{"compound": "Gd5Pd2Bi", "space_group": "I4/mcm", "method": "PBE", "total spin moment [μB/formula unit]": 7.4}
{"compound": "AsP3", "space_group": "R3m", "method": "HSEsol", "total spin moment per formula unit [μB]": 0.00}
{"compound": "Fe2OF3", "space_group": "No. 38", "method": "PBEsol", "remark": "doubtful", "total magnetic moment per formula unit [μB]": 9.00}
{"compound": "dilithium tungstate", "space_group": "No. 122", "method": "PBE", "magnetic moment [μB/formula unit]": 0.00}
{"compound": "B2 YRh", "space_group": "Pm-3m", "method": "r2SCAN", "magnetic moment [μB per formula unit]": 0.00}
{"compound": "Li3NiNCl", "space_group": "No. 187", "method": "r2SCAN", "net magnetic moment [μB/formula unit]": 0.14}
{"compound": "Li2NiSi", "space_group": "No. 194", "method": "r2SCAN", "net moment per formula unit [μB]": 0.00}
{"compound": "MoPd7", "space_group": "No. 139", "method": "r2SCAN", "remark": "the magnetic order is undecided", "net moment [μB per formula unit]": 0.00}
{"compound": "LiGdHfO4", "space_group": "No. 12", "method": "r2SCAN", "remark": "the magnetic order is undecided", "net magnetic moment [μB/formula unit]": 0.00}
{"compound": "Hf2TiC3", "space_group": "P-3m1", "method": "r2SCAN", "magnetic moment per formula unit [μB]": 0.00}
{"compound": "NaIn3", "space_group": "No. 221", "method": "r2SCAN", "magnetic moment per formula unit [μB]": 0.00}
{"compound": "CeUCl6", "space_group": "No. 174", "method": "r2SCAN+U", "magnetic moment per formula unit [μB]": 0.00}
{"compound": "LaMgAs", "space_group": "No. 129", "method": "r2SCAN", "total magnetic moment [μB/formula unit]": 0.00}
{"compound": "CaTi2Te5", "space_group": "No. 12", "method": "r2SCAN", "magnetic moment [μB per formula unit]": 0.00}
{"compound": "orthorhombic strontium tin oxide", "space_group": "No. 62", "method": "r2SCAN", "total spin moment per formula unit [μB]": 0.00}
{"compound": "PbIF", "space_group": "I4/mmm", "method": "r2SCAN+rVV10", "magnetic moment per formula unit [μB]": 0.00}
{"compound": "Th3SiC", "space_group": "Cmcm", "method": "r2SCAN", "net magnetic moment per formula unit [μB]": 0.00}
{"compound": "FeScGeSe5", "space_group": "Pmn21", "method": "r2SCAN+rVV10", "net moment per formula unit [μB]": 0.00}
{"compound": "ZnAl2SnSb4", "space_group": "I-4", "method": "r2SCAN+rVV10", "total spin moment [μB/formula unit]": 0.00}
{"compound": "InMoO4", "space_group": "No. 65", "method": "r2SCAN+U", "remark": "the magnetic order is undecided", "total spin moment [μB/formula unit]": 1.00}
{"compound": "HgCrO(PO4)", "space_group": "C2/c", "method": "r2SCAN+U", "total spin moment [μB per formula unit]": 0.00}
{"compound": "MnCrN2", "space_group": "No. 122", "method": "r2SCAN", "net moment per formula unit [μB]": 1.99}
{"compound": "Cu3Mg2SbO6", "space_group": "No. 12", "method": "r2SCAN", "net moment [μB per formula unit]": 0.00}
{"compound": "Sc3Rh3Fe2CoCd3", "space_group": "Imm2", "method": "optB86b-vdW", "remark": "another spin order may be lower", "magnetic moment [μB per formula unit]": 3.86}
{"compound": "LiZn2BO4", "space_group": "Pc", "method": "r2SCAN", "magnetic moment [μB/formula unit]": 0.00}
{"compound": "ZnHfF6", "space_group": "No. 148", "method": "r2SCAN+rVV10", "magnetic moment per formula unit [μB]": 0.00}
{"compound": "V12Al3C8", "space_group": "No. 193", "method": "r2SCAN", "net magnetic moment per formula unit [μB]": 0.00}
{"compound": "Sr4MoFe3O12", "space_group": "P4/mmm", "method": "PBEsol", "net moment [μB per formula unit]": 10.09}
{"compound": "NaRhF6", "space_group": "No. 225", "method": "r2SCAN+rVV10", "remark": "another spin order may be lower", "total spin moment per formula unit [μB]": 2.0}
{"compound": "Ag2Te3", "space_group": "No. 43", "method": "r2SCAN+rVV10", "net magnetic moment per formula unit [μB]": 0.00}
{"compound": "BaGeO2(SO4)", "space_group": "P-1", "method": "r2SCAN+rVV10", "net moment per formula unit [μB]": 0.00}
{"compound": "ZrV2S3Se3", "space_group": "No. 156", "method": "rMS-RPBEl", "remark": "another spin order may be lower", "net moment [μB per formula unit]": 2.06}